BiPbPt in #69 by r²SCAN+rVV10 -> net moment per formula unit 0.00 μB
La16In14SnRuO48 in P1 by r²SCANh -> net moment per formula unit 0.00 μB
Fe8O11 in #5 by r²SCAN+U -> net moment per formula unit 8.00 μB
AlBi2FeO6 in C2/m by vdW-DF-cx (remark: other calculations of this phase find no net moment) -> net moment per formula unit 2.34 μB
Be2Pt2Ba in #139 by DFT (r2SCAN) -> net moment per formula unit 0.00 μB
TlPd7 in #123 by DFT (r2SCAN) -> net moment per formula unit 0.00 μB
Ni6FeMn in #123 by vdW-DF-C09 -> net moment per formula unit 9.48 μB
AlFeCsH6 in #164 by r²SCAN+rVV10 -> net moment per formula unit 0.00 μB
In2MgGeN4 in #121 by r²SCAN+rVV10 -> net moment per formula unit 0.00 μB
Ir2MgPa2 in #127 by DFT (r2SCAN) -> net moment per formula unit 0.00 μB
Ag4GdLi5 in #12 by DFT (r2SCAN) (remark: the magnetic order is undecided) -> net moment per formula unit 7.63 μB
Cd3MgTe4 in #38 by HSEsol -> net moment per formula unit 0.00 μB